The (10-14) surface of Sc2ON in R-3m was studied in r2SCAN+rVV10, where its surface energy σ equals 1.6 J m-2.
Within GGA-PBEsol, the (010) facet of AsGa2In3Sb4 in Cm (4.4 Å slab) is found to have a surface energy σ of 0.4 J m-2.
The (100) facet of Au2Cu8Si in C2/m (12.7 Å slab) was studied in SevenNet-l3i5 (machine-learned potential), where its surface energy σ equals 1.3 J m-2.
The (11-20) facet of Ge2Ru3V2 in R3m (4.1 Å slab) was studied in PET-OMAD-S (machine-learned potential), where its surface energy σ equals 2.0 J m-2.
Within r²SCAN, the (100) facet of AuCs2Sn in I-42m is found to have a surface energy σ of 0.1 J m-2.
The (11-20) facet of O8Pb6Si in P31c was studied in r²SCAN, where its surface energy σ equals 0.3 J m-2.
The (301) facet of Co8Mn in I4/mmm was studied in r²SCAN, where its surface energy σ equals 2.4 J m-2.
Within r2SCAN+rVV10, the (001) facet of CsIn2KSb8 in P2 is found to have a surface energy σ of 0.3 J m-2.
Within r²SCAN, the (011) facet of Fe2ScSi2 in Pbcm is found to have a surface energy σ of 1.9 J m-2.
The (01-12) facet of C3In2N6 in R-3c was studied in r2SCAN+rVV10, where its surface energy σ equals 0.6 J m-2.
Within r2SCAN+rVV10, the (011) surface of CBr3F in Pnma is found to have a surface energy σ of 0.1 J m-2.
The (032) facet of Ag2GeMgTe4 in Pc was studied in r2SCAN+rVV10, where its surface energy σ equals 0.4 J m-2.
The (010) facet of Ge4Lu7O20Tl in Pc was studied in r²SCAN, where its surface energy σ equals 1.4 J m-2.
Within r²SCAN, the (02-21) facet of Al3FeLu2 in R-3m is found to have a surface energy σ of 1.5 J m-2.
The (100) facet of Bi2Cs2MnS5 in Pnma (Cs termination above Cs and S) was studied in r2SCAN+rVV10, where its surface energy σ equals 0.5 J m-2.
Within r²SCAN, the (100) surface of NdBO3 in Pnma (ending in BO3 over Nd) is found to have a surface energy σ of 1.1 J m-2.
The (211) facet of Gd2Ti2O7 (gadolinium titanate) in Fd-3m was studied in r²SCAN, where its surface energy σ equals 1.6 J m-2.
The (001) facet of AlAs2BaLi in Fddd was studied in r²SCAN (remark: may be polar), where its surface energy σ equals 1.4 J m-2.
Within r2SCAN+rVV10, the (110) surface of Ag2InSnS4 in Pmn21 (ending in InS over S) is found to have a surface energy σ of 0.3 J m-2.
Within r2SCAN+rVV10, the (-111) facet of Ba(C6H4O2N)(NO3) in P-1 is found to have a surface energy σ of 0.3 J m-2.
Within r2SCAN+rVV10, the (112) facet of PTaZr in Pnma is found to have a surface energy σ of 2.5 J m-2.
Within r²SCAN, the (110) surface of BaPt2Ga2 in P21/c (ending in Ba over BaGa) is found to have a surface energy σ of 0.8 J m-2.
Within r2SCAN+rVV10, the (01-12) facet of β-tellurium trioxide is found to have a surface energy σ of 1.6 J m-2.
The (11-20) surface of V4AgGaC2 in P-6m2 (5.8 Å film) was studied in r²SCAN, where its surface energy σ equals 2.7 J m-2.